First-principles data

With r²SCAN, we obtain for Al-site Sn (Sn_Al) in Al2BRh6 [Fm-3m] (substitution level 1/8) a unit-cell edge length a of 7.832 Å, a mean distance between the dopant and its 12 nearest neighbours of 2.811 Å and a relative change in volume per atom of 1.027 %.
With r²SCAN, we obtain for Ca4PbS5 [C2/m] an average volume of calcium atoms by Bader partitioning of 13.5 Å^3, an average volume of lead atoms by Bader partitioning of 23.7 Å^3 and an average volume of sulfur atoms by Bader partitioning of 32.3 Å^3.
With r²SCAN+U+rVV10, we obtain for Cl5FeNa [C2/c] an average electron effective mass of 9.00 m_0.
Calculations on Cl5I2Nb [I4mm] with HSE06 yield a largest sphere-integrated I moment magnitude of 0.15 μ_B.
With r²SCAN, we obtain for RhSbY [P-62m] a real permittivity ε′ at 633 nm of 11 and an imaginary permittivity ε″ at 633 nm of 14.
Calculations on C on As's site in FeAs2 [Pnnm] (in the growth that favours it most) with r²SCAN with HSE06 band edges (remark: further charges may be stable) yield an E_form (E_F at midgap) of 3.38 eV.
Calculations on In5P4As [R3m] with PBEsol yield a cell volume per atom of 25.9 A^3/atom.
Calculations on BaTa3Zn5 [Pmma] with r²SCAN (remark: the magnetic order is undecided) yield a magnetic moment per atom of 0.01 Bohr magnetons per atom.
Calculations on Al3GaP3Sb [Amm2] with M05-2X yield a calculated minimum vertical band gap of 3.149 eV.
With r²SCAN, we obtain for AlInMnS4 [I-4] (T = 600 K) a frequency at 50% cumulative lattice thermal conductivity for 100 nm grains of 48 cm-1 and a frequency at 90% cumulative lattice thermal conductivity for 100 nm grains of 98 cm-1.
With HSE06, we obtain for CGe2Sn [Pmm2] a N(E) within ~0.4 eV of E_F of 0.205 states/eV per atom.
With r²SCAN, we obtain for Ca2La3Pt2 [C2/m] a formation energy from the elements of -0.75 eV/atom.
Calculations on PTe2Y3 [P-3m1] with r²SCAN+rVV10 yield a modulus of elasticity in shear of 42.9 GPa, an E-modulus of 108 GPa, a Poisson coefficient of 0.26, a ρ_calc of 5.72 g/cm^3, a bulk modulus under hydrostatic loading of 73.4 GPa and a universal anisotropy index (5G_V/G_R + K_V/K_R − 6) of 1.4.
Calculations on CaMg8Ni4 [I4/mmm] with r²SCAN yield a real permittivity ε′ at 633 nm of -3.3 and an imaginary permittivity ε″ at 633 nm of 17.
Calculations on Se2Te [C2] with PET-MAD-S 1.6+D3(BJ) (machine-learned potential) (remark: doubtful: it relaxed to a cell whose proportions differ from the given one's by over 8%) yield a minimum optical phonon frequency ω_min at the Γ point (imaginary modes negative) of 90.83 cm-1.
With PET-OMAD-S (machine-learned potential), we obtain for Al-site Sn (Sn_Al) (site 2 of 3) in AgAl8Y2 [Cmmm] (substitution level 1/24) a substitution energy E_sub of 0.01 eV.
Calculations on La2Pd4Si3Sn [P-4m2] with r²SCAN yield a wavelength at the reflectance minimum of 400 nm and a reflectivity at the dip of 31 %.
With PBEsol, we obtain for spinel ZnGa2O4 [Fd-3m] a highest Γ phonon frequency (with NAC) of 683 cm-1.
Calculations on S-site N (N_S) in AgAlCd2S4 [I-42m] with r²SCAN with HSE06 band edges yield a ZPL position for electron capture by a center of charge 0 of 1.57 eV, a reorganization energy for electron capture by the q = 0 defect of 0.21 eV, an avg. phonon energy (e⁻ capture at q = 0) of 38 meV, a lower limit of the Huang-Rhys parameter for electron capture at q = 0 of 5.7, a classical barrier height E_b for radiationless electron capture at defect charge 0 of 2.16 eV and a peak photon energy emitted if electron capture by the 0 charge state is radiative of 1.36 eV.
With r²SCAN, we obtain for Mn3Ni12Si [P4/mmm] a magnetic moment per atom of 1.08 Bohr magnetons per atom.
With r²SCAN, we obtain for CaCoRhP2 [I-4m2] a formation energy from the elements of -0.94 eV/atom.
With r²SCAN+rVV10, we obtain for YPSe2S2 [P-1] (at 600 K) a median free path of the heat carriers of 15 nm, a thermal-conductivity-weighted median phonon group velocity of 1.8 km s⁻¹ and a median lifetime of the phonons responsible for heat conduction of 7.6 ps.
With PBEsol, we obtain for La4O [Pm-3m] (ε_biax = -0.8% in the (110) plane) a cell volume per atom of 26.2 A^3/atom.
Calculations on Mn3Sn2 [Pnma] with r²SCAN yield a ρ_calc of 7.24 g/cm^3, an energy relative to competing phases of -17 meV atom⁻¹, a cohesive energy per atom of 3.30 eV/atom and a density of states at the Fermi energy of 0.58 per eV per atom.